Q: What does DFT-HSE06 give for CrNaCsCl₆ (P312) (on the lattice of CsNaMoCl6)?
A: The largest on-site spin moment is 2.782 μ_B.

Task: estimate the GAM result for PtNi₂F₈ (C2/m) (remark: not the ground state).
Answer: largest on-site spin moment 1.659 μ_B